{"compound": "Li2AgUBr8", "space_group": "P-1", "method": "r2SCAN+U", "mean Li Bader volume [Å^3]": 4.1, "mean Ag Bader volume [Å^3]": 23.1, "mean U Bader volume [Å^3]": 18.8, "mean Br Bader volume [Å^3]": 41.0}